With PET-OMat-S (machine-learned potential), we obtain for CrNb3S6 (No. 182) a cell volume V (Z = 2) of 348.4 Å³ and a volume per atom of 17.42 Å³.

With DFT-PBE, we obtain for tricesium bismuthide (No. 225) a cell volume V of 865.7 Å³ and a number of formula units Z of 4.

With DFT-HSE06, we obtain for CrIr (P4/mmm) a cell volume (2 atoms) of 25.36 Å³.

Calculations on Mo3STe7W (No. 6) with rev-vdW-DF2 yield a unit cell volume of 296.9 Å³, a number of atoms in the cell of 12 and a volume per atom of 24.75 Å³.